Calculated properties

| Compound | Space group | System | experiment | Method | Result |
|---|---|---|---|---|---|
| CoH<sub>4</sub>NiTa<sub>2</sub> | #38 | element: H | - | a learned potential, harmonic, at constant volume, on a structure that the potential relaxed and DFT didn't | harmonic heat capacity at 298 K by a learned potential 101.6 J/(mol K) |
| Cs<sub>3</sub>O<sub>18</sub>Sb<sub>5</sub>Zn<sub>4</sub> | #150 | element: Cs | - | r²SCAN+rVV10, harmonic | ratio of the lowest phonon gap's upper edge to its lower (1 if there is no gap) by r2SCAN 1.05; zero-point energy by r2SCAN 62.7 meV per atom; vibrational entropy at 298 K by r2SCAN 696 J/(mol K); mean frequency of Cs's vibrations by r2SCAN 55 cm⁻¹; mean force constant of Cs by r2SCAN 32 N/m; root-mean-square displacement of Cs along one axis at 0 K by r2SCAN 0.0538 Å |
| Sr3WO4F4 | P-43m | - | - | r²SCAN, harmonic, at constant volume | harmonic heat capacity at 298 K by r2SCAN 248 J/(mol K) |
| rock-salt ZrN | Fm-3m | at 10 GPa | ZrN (Fm-3m) at ambient pressure: linear thermal expansion coefficient 7.24 10⁻⁶/K (293 to 1373 K, porosity 4.4%), heat capacity 40.46 J/(mol K) (298.15 K); ZrN (cubic, Fm-3m) at ambient pressure: standard entropy 38.9 J/(mol K) (298 K) | LDA | mean linear thermal expansion coefficient at 300 K 4.758 10⁻⁶/K; mean Grüneisen parameter at 300 K 1.644; heat capacity at constant pressure at 300 K 38.54 J/(mol K); entropy at 298.15 K 34.80 J/(mol K) |
| BaPb<sub>2</sub>Sn<sub>2</sub>Te<sub>5</sub> | #12 | temperature: 300 | - | PET-OMAD, anharmonic (SCPH), at 300 K (on a structure that the potential relaxed and DFT didn't) | volume at 300 K by SCPH in a learned potential 35.08 Å³ per atom; vibrational entropy at 300 K by SCPH in a learned potential 533 J/(mol K) |
| AuIn<sub>2</sub> | #225 | - | - | PBEsol | lowest optical phonon at the zone centre (negative if imaginary) 117.2 cm⁻¹; mean linear thermal expansion coefficient at 300 K 17.27 10⁻⁶/K; mean Grüneisen parameter at 300 K 2.045; heat capacity at constant pressure at 300 K 76.50 J/(mol K); entropy at 298.15 K 140.55 J/(mol K) |
| cubic boron nitride (BN) | - | - | linear thermal expansion coefficient 4.9 10⁻⁶/K (cubic (cBN), 298 to 1273 K), heat capacity 16.28 J/(mol K) (cubic (zincblende), 300 K); BN (α, hexagonal, P63/mmc): standard entropy 15 J/(mol K) | PET-OMAD-S (machine-learned potential) | mean linear thermal expansion coefficient at 300 K 1.798 10⁻⁶/K; mean Grüneisen parameter at 300 K 0.812; heat capacity at constant pressure at 300 K 17.082 J/(mol K); entropy at 298.15 K 7.310 J/(mol K) |
| FeLi<sub>3</sub>Ni<sub>5</sub>O<sub>9</sub> | #44 | - | - | r²SCAN+U, harmonic | ratio of the lowest phonon gap's upper edge to its lower (1 if there is no gap) by r2SCAN+U 1.09; zero-point energy by r2SCAN+U 61.9 meV per atom; vibrational entropy at 298 K by r2SCAN+U 317 J/(mol K) |